| compound | space group | method | result |
|---|---|---|---|
| V3Mo3Au2 | R32 | DFT (PBEsol) | unit-cell volume (hexagonal axes) 354.3 Å³; number of atoms in the cell 24 |
| Co1 Mn1 Ni1 Te3 | P2₁/m | r2SCAN+rVV10 | conventional cell volume (12 atoms) 269.8 Å³ |
| Mo1 Nb2 Se8 W1 | Pm | r2SCAN+D3(BJ) | unit cell volume (12 atoms) 253.2 Å³ |
| ordered Cd₀.₂₅Hg₀.₇₅Te | R3m | Stillinger-Weber (force field) | conventional cell volume (hexagonal axes, 24 atoms) 810.5 Å³; volume per atom 33.77 Å³ |